First-principles data

Formula & Symmetry & Method & K$_{0}$ [GPa] \\
\hline
YMg$_{3}$Pd$_{4}$GeSb$_{3}$ & #215 & r2SCAN+rVV10 & 94 \\
ScMg & P4/nmm & DFT (r2SCAN) & 48 \\
Rh$_{2}$NbGa & #123 & DFT (r2SCAN) & 230 \\
Fe$_{3}$Pt$_{4}$In & #47 & PET-OMat-S (machine-learned potential) & 133 \\
Cu$_{4}$Mo$_{5}$O$_{17}$ & #2 & r2SCAN+U & 78 \\
RbBe$_{2}$(BO$_{3}$)F$_{2}$ & #155 & DFT (r2SCAN) & 56 \\
Sr$_{4}$Ca$_{3}$Pt$_{2}$ & #12 & DFT (r2SCAN) & 22 \\
Ga$_{2}$BiSb & #115 & r2SCAN+rVV10 & 50 \\
NbW$_{2}$B$_{4}$ & #71 & DFT (r2SCAN) & 337 \\
Re$_{4}$TcC$_{3}$ & #63 & DFT (r2SCAN) & 405 \\
CaPtIn$_{6}$ & #123 & DFT (r2SCAN) & 59 \\
InGa2AlO6 & C2/c & DFT (r2SCAN) & 182 \\
Na$_{2}$MgSi & #194 & DFT (r2SCAN) & 31 \\
Ru2FeSn & Fm-3m & DFT (r2SCAN) & 219 \\
Sr3Al2WO9 & P-3m1 & DFT (r2SCAN) & 176 \\
FeCo6Ga5 & Cmmm & DFT (r2SCAN) & 181 \\
Sr$_{2}$Ag$_{7}$Se$_{6}$ & #162 & DFT (r2SCAN) & 54 \\
InAl2SbAs2 & Cm & DFT-PBEsol & 60 \\
MgAg12In3 & P4/mmm & DFT (r2SCAN) & 92 \\
TiTa5W2 & I4/mmm & DFT (r2SCAN) & 208 \\
TeO$_{3}$ & #52 & DFT (r2SCAN) & 87 \\
WRhPd & Cmcm & DFT (r2SCAN) & 282 \\
Y$_{2}$Zn$_{5}$Si & #63 & DFT (r2SCAN) & 90 \\
NbSiC2 & Pmc21 & PET-MAD-S 1.6 (machine-learned potential) & 205 \\
α-CsSb & - & DFT (r2SCAN) & 12 \\
Sr$_{2}$Be$_{2}$Si$_{15}$ & #146 & DFT (r2SCAN) & 75 \\
FeTiTaO6 & P42nm & r2SCAN+U & 227 \\
RbSr$_{2}$BiO$_{5}$ & #71 & SevenNet-l3i5 (machine-learned potential) & 73 \\
inverse Heusler Fe$_{2}$CoAl & - & DFT (r2SCAN) & 167 \\
Zr$_{5}$Ge$_{4}$ & #92 & DFT (r2SCAN) & 132 \\
Sr3Ir & Pnma & DFT (r2SCAN) & 26 \\
SrCuSe$_{2}$ & #63 & MACE-MPA-0 (machine-learned potential) & 38 \\